1. FePt2O6 (P-31m, No. 162): r2SCAN average QTAIM charge of Fe 1.88 e, average QTAIM charge of Pt 1.75 e, average QTAIM charge of O -0.90 e